| compound | space group | case | measured | method | remark | result |
|---|---|---|---|---|---|---|
| MgCaGe | Pnma | Tm_Ca center, in the growth regime where the defect forms most readily | - | r²SCAN with HSE06 band edges | further charges may be stable | formation energy in the +1 charge state with the Fermi level at the valence band maximum 0.26 eV; formation energy in the 0 charge state with the Fermi level at the valence band maximum 0.54 eV |
| La2ZrSe5 | Pnma | at 300 K | - | r²SCAN+rVV10 | - | single-grain lattice thermal conductivity κl (a axis, 100 nm grain) 0.94 W/(m K); single-grain lattice thermal conductivity κl (b axis, 100 nm grain) 1.6 W/(m K); grain-interior phonon thermal conductivity parallel to c at 100 nm grain size 1.4 W/(m K) |
| BaZrO3(100) (Pm-3m) with a SrTiO3(100) (Pm-3m) overlayer | - | - | - | r²SCAN+rVV10 | - | work of separation W_sep 1.42 J/m^2; shortest interatomic distance across the interface 2.00 Å; interfacial dipole 1.25 eV |
| HfCa2O4 | Pbam | - | - | HSE06 | - | calculated energy gap 5.48 eV |
| RuTeSe | P2_1/c | - | - | HSE06 | - | calculated minimum direct band gap 1.76 eV; calculated energy gap including spin-orbit interaction 1.24 eV; calculated SOC-corrected minimum direct gap 1.76 eV |
| Au8Hf | I4/mmm | - | - | r2SCAN | - | abs. cross section per particle volume (small sphere in water, 400–700 nm) 19 μm²/μm³; abs. cross section per particle volume (small sphere in water, 700–1350 nm) 4.6 μm²/μm³ |
| cobalt digermanide | Cmce | +1.5% equibiaxial strain in (100) | - | r2SCAN | - | lowest zone-center optical phonon frequency (negative if imaginary) 114.0 cm⁻¹ |
| Ni12PtFeCo4 | P-1 | - | - | PBEsol+DMFT | - | maximum long-time d-shell magnetic moment in the paramagnetic phase 2.431 Bohr magnetons; instantaneous d-shell moment (maximum over sites) 2.700 Bohr magnetons |
| LuTiSi | P4/nmm | - | - | r2SCAN | - | abs. cross section per particle volume (small sphere in water, 400–700 nm) 13 μm²/μm³; abs. cross section per particle volume (small sphere in water, 700–1350 nm) 5.7 μm²/μm³ |
| W(110)/Si-terminated Mo5Si3(110) | - | - | - | r²SCAN+rVV10 | - | work of separation W_sep 4.38 J/m^2; adhesion work (no more than twice the surface energy of the metal) 4.38 J/m^2; wetting angle 83 degrees; interface spacing 1.87 Å |
| OsInSr2O6 | P2_1/c | - | - | r2SCAN | - | mean net atomic charge of Sr from Bader analysis 1.63 e; mean net atomic charge of In from Bader analysis 2.00 e; mean net atomic charge of Os from Bader analysis 2.33 e; mean net atomic charge of O from Bader analysis -1.26 e |
| IrSnS | P2_1/c | - | - | r²SCAN + SOC | The undoped crystal's own electrons and holes change the coefficient by 10 μV/K or more up to 10¹⁹ per cm³ at 600 K and up to 10¹⁹ at 900 K, and the second set's often at heavier doping and lower temperature too. Those values hang on the gap, and on giving electrons and holes the same relaxation time. r2SCAN usually makes a gap too narrow. HSE06 gives these bands a gap of 0.70 eV | undoped thermopower at 300 K with ∇T along the direction of best electrical conduction 490 μV K⁻¹; undoped thermopower at 600 K with ∇T along the direction of best electrical conduction 262 μV K⁻¹; undoped thermopower at 900 K with ∇T along the direction of best electrical conduction 191 μV K⁻¹; undoped Seebeck coefficient along the second-best conducting direction at 300 K -180 μV K⁻¹; undoped Seebeck coefficient along the second-best conducting direction at 600 K -99 μV K⁻¹; undoped Seebeck coefficient along the second-best conducting direction at 900 K -79 μV K⁻¹ |
| SnNi2Ba | R-3m | - | - | r2SCAN | - | modulus of rigidity 26.8 GPa; Young's modulus (Y) 70.9 GPa; Poisson ratio 0.32; mass per unit volume 6.67 g/cm^3; bulk modulus B 62.1 GPa; universal anisotropy 2.1 |
| Ni4CaAs2 | P4_2/mnm | - | - | r2SCAN | - | absolute value of the nuclear quadrupole coupling constant of nickel 6.44 MHz; highest Ni NQR frequency 3.44 MHz; principal component of the electric field gradient at the arsenic site 5.12 ×10²¹ V/m²; (Vxx − Vyy)/Vzz at the As site 0.44; absolute value of the nuclear quadrupole coupling constant of arsenic 38.5 MHz; highest As NQR frequency 19.9 MHz |
| Pm-3n V3Sb(100) on Cmce KO(110) | - | - | - | r²SCAN+rVV10 | this method failed a lab check: work of separation | work of separation W_sep 4.07 J/m^2 |
| monoclinic zirconium dioxide | P2_1/c | Ga_Zr–Ca_Zr complex | - | r2SCAN | a level of Ca_Zr–Ga_Zr may be missing | Eb for (Ca_Zr–Ga_Zr)′′′ from Ca_Zr′′ + Ga_Zr′ (energy cost of separating the pair) -0.07 eV |
| Nd2PtCu | Amm2 | - | - | PBEsol | - | DOS within ~0.2 eV of EF 6.543 states/eV per atom; mean magnitude of the group velocity on the Fermi surface 0.509 10⁵ m/s; spin polarization P close to the Fermi level 89.69 %; highest spin moment of any atom 3.206 Bohr magnetons |
| amorphous Si73C27 at 2.321 g/cm³ | - | - | - | r²SCAN+rVV10 | a learned potential made the glass | κ_min (Cahill-Pohl, 300 K) 1.2 W/(m K); high-temperature minimum thermal conductivity (Cahill model) 1.5 W/(m K); longitudinal sound velocity 8.05 km s⁻¹; transverse speed of sound 5.01 km s⁻¹ |
| Rh5MoV4 | P4/mmm | - | - | r2SCAN | - | V 3d partial density of states at the Fermi level per eV per V atom 1.17; Mo 4d partial density of states at the Fermi level per eV per Mo atom 0.79; Rh 4d partial density of states at the Fermi level per eV per Rh atom 0.38 |
| Rh17CrV36C18 | P-6m2 | - | - | PBEsol | - | bulk modulus B0 262 GPa |
| non-crystalline Hf28.2Al5.5Zr2.9O49.5N14 | - | - | - | r²SCAN+rVV10 | a learned potential made the glass; this method failed its lab check; its conductivities tend to be low | Allen-Feldman thermal conductivity at 100 K 0.400 W/(m K); Allen-Feldman thermal conductivity at 150 K 0.555 W/(m K); Allen-Feldman thermal conductivity at 200 K 0.675 W/(m K); Allen-Feldman thermal conductivity at 250 K 0.765 W/(m K); Allen-Feldman thermal conductivity at 400 K 0.913 W/(m K); Allen-Feldman thermal conductivity at 500 K 0.960 W/(m K) |
| calcite-type indium orthoborate | - | [1-100] axis strained uniaxially by +1% | - | PET-OMat-S (machine-learned potential) | - | elastic strain energy 0.731 meV/atom; uniaxial tensile stress (negative in compression) 2.141 GPa |
| Cs3Mn2Br2Cl5 | I4/mmm | - | - | r²SCAN+U+rVV10 | - | principal component of the electric field gradient at the manganese site -0.95 ×10²¹ V/m²; (Vxx − Vyy)/Vzz at the Mn site 0.00; absolute value of the nuclear quadrupole coupling constant of manganese 7.54 MHz; highest Mn NQR frequency 2.26 MHz; principal component of the electric field gradient at the bromine site 12.8 ×10²¹ V/m²; (Vxx − Vyy)/Vzz at the Br site 0.00 |
| Ga3CoTi2 | P4/mmm | - | - | PBEsol+DMFT | - | maximum long-time d-shell magnetic moment in the paramagnetic phase 0.323 Bohr magnetons; instantaneous d-shell moment (maximum over sites) 1.639 Bohr magnetons; QP mass enhancement 1.468 |
| Si2Al3 | R-3m | - | - | r²SCAN-L | - | calculated energy gap 0.00 eV |
| laurionite-type lead iodide hydroxide | - | C_O center | - | HSE06 | further charges may be stable | (+/0) thermodynamic transition level above the valence band edge 1.79 eV; (+/0) thermodynamic transition level below the conduction band edge 1.90 eV; (0/2−) thermodynamic transition level above the valence band edge 2.05 eV; (0/2−) thermodynamic transition level below the conduction band edge 1.63 eV |
| bismuth(III) telluride | Fmm2 | - | Bi2Te3 (R-3m): band gap 0.15 eV (0 K) | HSE06 | - | calculated energy gap 0.79 eV |
| Ga3CuAs2Te2 | P-4m2 | Cu_Ga center, defect at 1d (0, 0, 0.5), synthesis conditions under which it forms most readily | - | r²SCAN+rVV10 with HSE06 band edges | further charges may be stable | formation energy in the 0 charge state with the Fermi level at the valence band maximum 0.85 eV; formation energy in the -1 charge state with the Fermi level at the valence band maximum 0.88 eV; formation energy in the -2 charge state with the Fermi level at the valence band maximum 1.02 eV |
| Pd3Se2 | C2/c | - | - | r2SCAN | elastically unstable | stiffness coefficient c44 2.7 GPa; stiffness coefficient c55 9.9 GPa; stiffness coefficient c66 31.6 GPa; stiffness coefficient c15 3.2 GPa; stiffness coefficient c25 -4.4 GPa; stiffness coefficient c35 -15.0 GPa |
| MgPbLiCl5 | C2/c | - | - | r²SCAN+rVV10 | - | nearest-neighbour bond length d(Li–Cl) 2.27 Å; nearest-neighbour bond length d(Mg–Cl) 2.44 Å; nearest-neighbour bond length d(Pb–Cl) 2.90 Å |
| ordered Sr0.75Ca0.25HfO3 | Pm | V_Ca center | - | r²SCAN with HSE06 band edges | - | unpaired-electron count n_unp at a net charge of +2 0.00; unpaired-electron count n_unp at a net charge of +1 1; unpaired-electron count n_unp at a net charge of 0 0.00; unpaired-electron count n_unp at a net charge of -1 1; unpaired-electron count n_unp at a net charge of -2 0.00 |
| Y2MgSe4 | Fd-3m | at 300 K | - | r²SCAN+rVV10 | - | ω at 50% κph accumulation (100 nm grains) 51 cm⁻¹; ω at 90% κph accumulation (100 nm grains) 149 cm⁻¹ |